Calculated properties

We ran DFT (r2SCAN) on Lu4Ir7As6 (#229) and found that its formation energy is -0.86 eV/atom.

When Co5PdSe12 (C2/m) is calculated with r2SCAN+rVV10, the formation energy is -0.29 eV/atom.

When Ti2Pd2InGa (P-6m2) is calculated with SCAN (remark: doubtful: it includes the strain energy of another functional's geometry), the formation energy is -0.63 eV/atom.

We ran DFT (r2SCAN) on Ir2PtAl4 (#166) and found that its formation energy is -0.98 eV/atom.

When chromic fluoride (#221) is calculated with r2SCAN+U, the formation energy is -3.01 eV/atom. Experimentally, CrF3 (R-3c) has a formation enthalpy of -1110 kJ/mol (298 K).

When Sr2AlO4 (I4/mmm) is calculated with DFT-PBEsol, the formation energy is -2.75 eV/atom.

We ran DFT (LDA) on Ga2Al3O8 (#12) (remark: doubtful: it includes the strain energy of another functional's geometry) and found that its formation energy is -2.80 eV/atom.

We ran DFT (r2SCAN) on Ba3CaMg (#63) and found that its formation energy is 0.04 eV/atom.

We ran r2SCAN+rVV10 on SnBi (#119) and found that its formation energy is 0.09 eV/atom.

We ran DFT (LDA) on BaAg2GeS2Te2 (C2) and found that its formation energy is -0.63 eV/atom.

We ran DFT (r2SCAN) on Hf3FeAl3Si2 (P-62m) and found that its formation energy is -0.56 eV/atom.

We ran DFT-PBEsol on WMnRuAl (#216) and found that its formation energy is -0.31 eV/atom.

We ran r2SCAN+rVV10 on CuScSnTe3 (#11) and found that its formation energy is -0.66 eV/atom.

We ran DFT-PBEsol on HfCd (#129) and found that its formation energy is -0.11 eV/atom.

We ran DFT (r2SCAN) on La5Ru2Sn (#140) and found that its formation energy is -0.48 eV/atom.

When K3ZnIn3Br8 (#166) is calculated with r2SCAN+rVV10, the formation energy is -1.22 eV/atom.

We ran DFT (r2SCAN) on lead hafnium oxide (#161) and found that its formation energy is -2.76 eV/atom.

When Ba3SmInS6 (#167) is calculated with r2SCAN+rVV10, the formation energy is -2.14 eV/atom.

We ran hybrid DFT (HSE06) on Ni2In (#63) (remark: doubtful: it includes the strain energy of another functional's geometry) and found that its formation energy is -0.07 eV/atom.

When BiIn3Te6 (#163) is calculated with r2SCAN+rVV10, the formation energy is -0.33 eV/atom.

We ran r2SCAN+rVV10 on BiCrS3 (#11) and found that its formation energy is -0.66 eV/atom.

We ran DFT (r2SCAN) on Sm2Cr2Co15 (#166) and found that its formation energy is 0.03 eV/atom.

When La2Rh5Sb2 (#123) is calculated with DFT (r2SCAN), the formation energy is -0.64 eV/atom.

We ran DFT-PBEsol on PrH3 (Pnnm) and found that its formation energy is -0.59 eV/atom.